DFT results

Compound  Space group  Case  Method  Remark  Result
fluoborite (BF3Mg3O3)  -  -  r²SCAN  -  field gradient Vzz (F) -4.27 ×10²¹ V/m²; field gradient's asymmetry (F) 0.07
cubic AsBa2O6Sc  Fm-3m, No. 225  -  r²SCAN  -  energy above hull 78 meV/atom; cohesive energy 5.63 eV/atom; density 6.35 g/cm³
Ti2PdSn  I4/mmm  -  r²SCAN  -  states at the Fermi level 0.68 per eV per atom
TaV2Al4  I4/mmm  -  r²SCAN  -  unscreened plasma energy of free electrons 2.27 eV; least unscreened plasma energy over polarisations 1.95 eV; lowest plasmon 17.69 eV; sunlight absorbed by an opaque piece 49 %; daylight through a 10 nm film 19 %; width of hyperbolic range 0.00 eV
tetragonal SbSc2Te  P4/mmm, No. 123  Se_Te center, 1 of 8 replaced  r2SCAN+SOC  -  density of states within about 0.4 eV of the Fermi level 0.483 states/eV per atom
chalcopyrite As2MgSi  -  O_As center  r2SCAN with HSE06 band edges  -  unpaired electrons (charge +1) 0.00; unpaired electrons (charge 0) 1; unpaired electrons (charge -1) 0.00
tetragonal BaPdSi2Zn  I-4m2, No. 119  -  r²SCAN  -  permittivity at 633 nm (ε1) 3.5; permittivity at 633 nm (ε2) 14
tetragonal Al2AuMo  P4/mmm, No. 123  -  r²SCAN  -  plasma frequency 4.36 eV; rms Fermi velocity 6.62 ×10⁵ m/s; resistivity times mean free path 19.0 ×10⁻¹⁶ Ω m²; lowest plasma frequency 4.25 eV; highest plasma frequency 4.56 eV; resistivity times mean free path along best axis 18.9 ×10⁻¹⁶ Ω m²
tetragonal NZr2  P42/mnm, No. 136  -  HSE06  -  volume 16 Å³/atom
hexagonal BEuNi4  P6/mmm, No. 191  -  r²SCAN  One structure of this formula that might lie lower, EuNi4B (structure by analogy, space group Imma, with 36 atoms in its primitive cell), went uncalculated, so the energy above the hull may be too low  energy above hull 0.0 meV/atom
orthorhombic Ga2Ti  Cmmm, No. 65  -  MS0  doubtful: the cells may differ in a second way, such as a distortion that only some of them made, so their differences needn't come from the stated change  density of states within about 0.4 eV of the Fermi level 0.586 states/eV per atom
Ta2MoCo9  P4/mmm  -  r²SCAN  -  resistivity times mean free path along worst axis 22.6 ×10⁻¹⁶ Ω m²; spin polarisation of current -29 %
tetragonal Ca4CoO14Si4Zn  P-4, No. 81  -  r2SCAN+U  -  bulk modulus 98 GPa
KLaGeS4  P21  -  r2SCAN+rVV10  -  quadrupole coupling size (La) 37.2 MHz; highest NQR line (La) 7.59 MHz; field gradient Vzz (Ge) -3.01 ×10²¹ V/m²; field gradient's asymmetry (Ge) 0.51; quadrupole coupling size (Ge) 14.3 MHz; highest NQR line (Ge) 2.33 MHz
Cd3Pt4Ga  I4/mmm  -  PET-OMAD-S (machine-learned potential)  -  bulk modulus 163 GPa
P6/mmm TaB2(10-11) on Pbcn AlTaO4(001)  -  -  r2SCAN+rVV10  -  shortest distance across 1.58 Å; interface dipole -0.111 eV
tetragonal HfInRu2  P4/mmm, No. 123  -  r²SCAN  -  energy of formation -0.5 eV/atom
Li2NiTiO4  P2/m  -  r2SCAN+U  -  energy above hull 38 meV/atom; density 4.27 g/cm³
tetragonal FePd6Ti  P4/mmm, No. 123  -  r²SCAN  -  largest atomic moment 3.64 μB; magnetisation 0.46 T; size of the spin polarisation at Fermi level 20 %; lead of parallel spins over the best other order 8 meV per magnetic atom
orthorhombic O2Te  Pmc21, No. 26  -  r2SCAN+rVV10  -  electrons per atom (filled shells, Te 5s) 1.4; band centre from the valence band top (filled shells, Te 5s) -8.26 eV; electrons per atom (filled shells, Te 5p) 1.9; band centre from the valence band top (filled shells, Te 5p) -4.46 eV; electrons per atom (filled shells, O 2p) 5.0; band centre from the valence band top (filled shells, O 2p) -2.83 eV
SiC(110) (F-43m) with a ZnGa2O4(110) (Fd-3m) overlayer  -  -  r2SCAN+rVV10 with HSE06 band edges  -  valence offset (film less substrate) -1.67 eV; conduction offset (film less substrate) 0.529 eV
monoclinic As3Ga2In2P  Cc, No. 9  P1 chemical order, 58% hetero-pairs  r²SCAN  -  energy of formation -0.4 eV/atom
amorphous Sb34Ge11Se55  -  -  r2SCAN with HSE06's shift  a learned potential made the glass; this method failed a lab check: Tauc gap, between like materials  calculated Tauc gap 1.171 eV
(100) orthorhombic N4Nb2VZr surface  Imm2, No. 44  5.9-Å-thick slab  MACE-MPA-0 (machine-learned potential)  -  surface energy 1.9 J/m2